DFT results

orthorhombic Dy₃FeO₆ (space group Cmc2₁) by r2SCAN+U → nearest neighbours (Fe–O) 1.88 Å, nearest neighbours (Dy–O) 2.20 Å
tetragonal Sr₂Cu₃O₄Cl₂ (space group I4/mmm) by r2SCAN meta-GGA → nearest neighbours (Cu–O) 1.92 Å, nearest neighbours (Sr–O) 2.60 Å, nearest neighbours (Sr–Cl) 3.07 Å
tetragonal Li₂HgI₄ (space group I-42m) by r2SCAN+rVV10 → nearest neighbours (Li–I) 2.74 Å, nearest neighbours (Hg–I) 2.83 Å
orthorhombic Pd₆Ag₅S (space group Immm) by r2SCAN meta-GGA → nearest neighbours (Pd–S) 2.40 Å, nearest neighbours (Pd–Ag) 2.71 Å